DFT results

rock-salt PbTe (space group Fm-3m) | r2SCAN+rVV10 | mean on site force constant (Pb) 41 N/m | mean on site force constant (Te) 56 N/m
double perovskite Ba$_2$ScSbO$_6$ | r²SCAN | mean on site force constant (Ba) 117 N/m | mean on site force constant (Sc) 230 N/m | mean on site force constant (Sb) 565 N/m | mean on site force constant (O) 175 N/m
BaLa2ZnS5 (space group I4/mcm) | r²SCAN | mean on site force constant (Ba) 45 N/m | mean on site force constant (La) 114 N/m | mean on site force constant (Zn) 121 N/m | mean on site force constant (S) 96 N/m
ScCoGe (space group No. 62) | r²SCAN | mean on site force constant (Sc) 123 N/m | mean on site force constant (Co) 140 N/m | mean on site force constant (Ge) 176 N/m
KAgF3 (space group Pnma) | r²SCAN | mean on site force constant (K) 33 N/m | mean on site force constant (Ag) 232 N/m | mean on site force constant (F) 70 N/m
BaSc$_2$F$_8$ (space group No. 12) | r²SCAN | mean on site force constant (Ba) 118 N/m | mean on site force constant (Sc) 242 N/m | mean on site force constant (F) 113 N/m
HfSnSe$_4$ (space group No. 12) | r2SCAN+rVV10 | mean on site force constant (Hf) 124 N/m | mean on site force constant (Sn) 132 N/m | mean on site force constant (Se) 104 N/m
Ba3Zn3(TeO6)(PO4)2 (space group P321) | r²SCAN | mean on site force constant (Ba) 103 N/m | mean on site force constant (Zn) 183 N/m | mean on site force constant (P) 998 N/m | mean on site force constant (Te) 740 N/m | mean on site force constant (O) 278 N/m
Ba$_3$CaSe$_4$ (space group No. 65) | r2SCAN+rVV10 | mean on site force constant (Ba) 76 N/m | mean on site force constant (Ca) 48 N/m | mean on site force constant (Se) 64 N/m
YPt$_2$Si$_2$ (space group No. 129) | r²SCAN | mean on site force constant (Y) 93 N/m | mean on site force constant (Pt) 168 N/m | mean on site force constant (Si) 166 N/m
Nb$_2$CS MAX phase | r²SCAN | mean on site force constant (Nb) 210 N/m | mean on site force constant (C) 229 N/m | mean on site force constant (S) 156 N/m
Hg$_2$As$_3$Br (space group No. 15) | r2SCAN+rVV10 | mean on site force constant (Hg) 87 N/m | mean on site force constant (As) 167 N/m | mean on site force constant (Br) 29 N/m
Ca$_2$GaVO$_6$ (space group No. 14) | r²SCAN | mean on site force constant (Ca) 122 N/m | mean on site force constant (Ga) 255 N/m | mean on site force constant (V) 368 N/m | mean on site force constant (O) 194 N/m
LiCo(SO4)F (space group P-1) | r2SCAN+U | mean on site force constant (Li) 62 N/m | mean on site force constant (Co) 190 N/m | mean on site force constant (S) 1232 N/m | mean on site force constant (O) 365 N/m | mean on site force constant (F) 126 N/m
LiH$_2$PO$_3$ (space group No. 33) | r²SCAN | mean on site force constant (Li) 75 N/m | mean on site force constant (H) 172 N/m | mean on site force constant (P) 1002 N/m | mean on site force constant (O) 385 N/m
SmZrF$_7$ (space group No. 4) | r²SCAN | mean on site force constant (Sm) 268 N/m | mean on site force constant (Zr) 474 N/m | mean on site force constant (F) 116 N/m
Ti$_3$SeCl$_7$ (space group No. 143) | r2SCAN+U+rVV10 | mean on site force constant (Ti) 161 N/m | mean on site force constant (Se) 139 N/m | mean on site force constant (Cl) 87 N/m
Rh$_2$CoSn (space group No. 139) | r²SCAN | mean on site force constant (Rh) 150 N/m | mean on site force constant (Co) 108 N/m | mean on site force constant (Sn) 198 N/m
MnCo$_2$Ga$_3$ (space group No. 123) | r²SCAN | mean on site force constant (Mn) 103 N/m | mean on site force constant (Co) 140 N/m | mean on site force constant (Ga) 145 N/m
alpha-AgGaO$_2$ | r²SCAN | mean on site force constant (Ag) 142 N/m | mean on site force constant (Ga) 269 N/m | mean on site force constant (O) 222 N/m
Mg3WN3 (space group Cmcm) | r²SCAN | mean on site force constant (Mg) 147 N/m | mean on site force constant (W) 338 N/m | mean on site force constant (N) 240 N/m
MgB (space group No. 166) | r2SCAN+rVV10 | mean on site force constant (Mg) 96 N/m | mean on site force constant (B) 241 N/m